When Ge1 Mn1 O6 Ti2 in R3, No. 146 (at 300 K) is calculated with r2SCAN+U, the a-axis lattice thermal conductivity of a single 100 nm grain is 2.2 W/m·K, the lattice thermal conductivity along the b axis within a single 100 nm grain is 2.2 W/m·K and the lattice contribution to the thermal conductivity along c within one grain of size 100 nm is 0.93 W/m·K.
We ran r2SCAN+rVV10 on Cu3TaTe4 in P-43m and found that its mean vibrational wavenumber of the Cu sublattice is 138 cm⁻¹, its mean vibrational wavenumber of the Ta sublattice is 146 cm⁻¹ and its mean vibrational wavenumber of the Te sublattice is 124 cm⁻¹.
We ran HSE06 + spin-orbit coupling on the interface of In0.6875Al0.3125As0.5P0.5 with InGaAs (In fraction 0.3125) on InP(001) and found that its electron barrier from the first layer into the second layer is -0.470 eV, its hole barrier from the first layer into the second layer is -0.394 eV, its theoretical Eg(first layer) is 1.453 eV and its theoretical Eg(second layer) is 0.589 eV.
We ran DFT (r2SCAN) on LaRhSn in P-62m and found that its electronic density of states N(EF) with SO coupling is 0.82 per eV per atom.
We ran hybrid DFT (HSE06) on B6 C1 Na1 in Amm2, No. 38 (+2% biaxial strain in the (001) plane) and found that its theoretical Eg^dir is 2.497 eV, its orientationally averaged effective hole mass (harmonic average) is 0.423 m_e, its strain energy is 8.956 meV/atom and its mean in-plane stress (negative in compression) is 8.857 GPa.
We ran DFT (r2SCAN) on Hg1 S2 Zn1 in Pmc2_1, No. 26 (remark: signs depend on the cell's orientation) and found that its r33 (electronic contribution) is -3.15 pm/V, its r23 (electronic contribution) is 1.78 pm/V, its r51 (electronic contribution) is 1.14 pm/V, its r42 (electronic contribution) is 1.75 pm/V and its r13 (electronic contribution) is 1.19 pm/V.
When TiPd3Pt4 in I4/mmm is calculated with DFT (r2SCAN), the ρ × λ (worst axis) is 20.0 ×10⁻¹⁶ Ω m².
We ran r2SCAN+U on BaCaCoF6 in P-31c and found that its formation energy relative to the convex hull is 75 meV/atom and its volumetric mass density is 3.78 g/cm³.
We ran DFT (r2SCAN) on B3 Fe8 Si2 in Pmmn, No. 59 and found that its silicon electric field gradient (Vzz) is 3.42 ×10²¹ V/m² and its (Vxx − Vyy)/Vzz at the Si site is 0.53.
When Se3 Ta4 Te5 in Cm, No. 8 is calculated with rVV10, the electronic DOS in a window of about ±0.4 eV centered on the Fermi energy is 0.581 states/eV per atom, the G_VRH is 22.31 GPa, the Young's modulus (Voigt–Reuss–Hill average) is 55.61 GPa, the highest Gamma-point phonon wavenumber of the calculated cell is 221.9 cm⁻¹ and the Poisson's ratio from the Hill-averaged bulk and shear moduli is 0.247.
When Ag8 Al4 La1(110) surface in I4/mmm, No. 139 (top layer a half layer of Al, then 2 Ag) is calculated with DFT (r2SCAN), the E_vac − EF is 4.40 eV.
When Al on S's site in SrAl2S4 in Fddd (site 32h at 0.0 0.25 0.67, in the growth that favours it most) is calculated with r2SCAN with HSE06 band edges (remark: further charges may be stable), the defect formation energy of the -3 charge state for EF at the valence band edge is 15.72 eV.
We ran DFT (r2SCAN) on Hg1 K1 O2 Rb1 in I4mm, No. 107 and found that its effective mass of electrons is 1.10 m_e.
When Mo2 Ti3 Zn1 in P4/mmm, No. 123 is calculated with hybrid DFT (HSE06), the formation enthalpy is -0.10 eV atom⁻¹.
We ran DFT (r2SCAN) on Cr1 Cu2 Pd5 in Pbam, No. 55 and found that its site-projected magnetic moment of Cr is 3.13 μ_B.
We ran DFT (r2SCAN) on C1 N1 Zr2 in C2/c, No. 15 and found that its electron occupation of the 4d subshell per zirconium atom is 2.6, its mean energy of the filled zirconium 4d states measured from the Fermi level is -3.99 eV, its electron occupation of the 2p subshell per carbon atom is 3.4, its mean energy of the filled carbon 2p states measured from the Fermi level is -3.41 eV, its electron occupation of the 2p subshell per nitrogen atom is 4.2 and its mean energy of the filled nitrogen 2p states measured from the Fermi level is -4.77 eV.
When F2 Sr2 Te2 Zn1 in P-4m2, No. 115 is calculated with WC, the min. optical phonon freq. at Γ (imag. as negative) is 61.15 cm⁻¹.
When AgAlSe2(110) on CaCd2As2(10-11) is calculated with r2SCAN+rVV10, the work per unit area to separate the interface into two free surfaces is 0.54 J/m^2, the shortest distance across the interface is 2.54 Å and the dipole-induced potential shift at the interface is 1.34 eV.
We ran DFT (r2SCAN) on Bi1 Nb1 O5 Sr1 in P-1, No. 2 and found that its net spin moment is 0.00 μ_B/atom.
When Ba1 Ge1 O8 V2 in P-3, No. 147 is calculated with DFT (r2SCAN), the bulk-to-shear modulus ratio is 1.05, the vl is 4.57 km/s, the shear wave velocity is 2.96 km/s, the average speed of sound is 3.24 km/s, the Debye characteristic temperature is 398 K and the minimal lattice thermal conductivity (k_min) is 0.99 W/m·K.
When Cs1 Li2 O4 Rb1 Zn2 in C222, No. 21 is calculated with AM05+U (remark: doubtful), the orientationally averaged effective hole mass (harmonic average) is 4.135 m_e.
When n-type conduction in H1 O7 P2 Tl1 in P2_1/c, No. 14 is calculated with r2SCAN + spin-orbit coupling, the Seebeck coefficient S at T = 300 K and doping concentration 1e+18 cm⁻³ is -418 μV K⁻¹, the Seebeck coefficient S at T = 300 K and doping concentration 1e+19 cm⁻³ is -226 μV K⁻¹ and the Seebeck coefficient S at T = 300 K and doping concentration 1e+20 cm⁻³ is -76 μV K⁻¹.
We ran DFT (r2SCAN) on C1 Mg2 N1 Sc6 in Fm-3m, No. 225 and found that its plasma frequency is 2.16 eV, its square root of the mean-square Fermi velocity is 2.62 ×10⁵ m/s, its ρ0λ product is 28.2 ×10⁻¹⁶ Ω m² and its degree of transport spin polarisation is -52 %.
We ran DFT (r2SCAN) on La1 N1 Rh2 Si2(103) surface in I4/mmm, No. 139 (top layer N, then Rh and, on the other side, top layer Rh, then Si) and found that its mean specific surface energy is 1.58 J/m^2 and its directionally averaged mean tensile surface stress f is 0.3 N/m.
We ran DFT (r2SCAN) on Co8 Ru1 Se8 in Fm-3m, No. 225 and found that its average Bader charge of Co is 0.42 e, its average Bader charge of Ru is 0.38 e and its average Bader charge of Se is -0.47 e.
When Ba1 F4 Fe1 in Cmc2_1, No. 36 is calculated with r2SCAN+U, the net spin moment is 0.00 μ_B/atom.
We ran DFT (r2SCAN) on Pd2CdIn5 in Amm2 and found that its volumetric mass density is 8.702 g/cm³, its mean nearest-neighbour (NN) spacing is 2.796 Å, its a-axis length is 8.744 Å, its lattice parameter b is 4.003 Å, its cell parameter along the c axis is 9.806 Å and its mean bond length at the In site for 3-fold coordination is 2.832 Å.
We ran DFT (r2SCAN) on Mg5ZnS2Te4 in P3m1 (+1.2% biaxial strain in the (0001) plane) and found that its min. optical phonon freq. at Γ (imag. as negative) is 25.45 cm⁻¹.
When La3 Rh4 Sn4 in Immm, No. 71 is calculated with DFT (r2SCAN), the theoretical band gap with SOC is 0.00 eV.
When In1 Ni2 O4 in Fd-3m, No. 227 is calculated with r2SCAN+U, the volumetric mass density is 6.35 g/cm³.
We ran r2SCAN+U on the (100) surface of FePt2SbO8 in Imm2 and found that its surface ionization potential (IP) is 7.19 eV.
When Cu3 La2 Rh1 Sn4 in P-4m2, No. 115 is calculated with DFT (r2SCAN), the ρ × λ (worst axis) is 25.7 ×10⁻¹⁶ Ω m².